| Compound | Space group | Functional | Result |
|---|---|---|---|
| Ni$_2$Rh$_3$Cu | C2/c | DFT (r2SCAN) | energy above hull 60 meV/atom; cohesive energy 4.86 eV/atom; states at Fermi level 1.15 per eV per atom; unenhanced Sommerfeld coefficient 16.26 mJ/(mol K²); density 10.78 g/cm³ |
| SrBi$_2$PuO$_8$ | Cmmm | DFT (r2SCAN) | energy above hull 123 meV/atom; cohesive energy 4.63 eV/atom; states at Fermi level 0.17 per eV per atom; unenhanced Sommerfeld coefficient 4.7 mJ/(mol K²); density 7.61 g/cm³; formation energy with spin-orbit coupling -1.908 eV/atom |